DFT results

| formula | space group | functional | result |
|---|---|---|---|
| In | Im-3m | r²SCAN | unit cell volume 53.16 Å³; number of atoms in the cell 2 |
| C2 Cr1 Mg1 O6 | P-1, No. 2 | r2SCAN+U+rVV10 | unit cell volume 96.20 Å³; number of formula units Z 1 |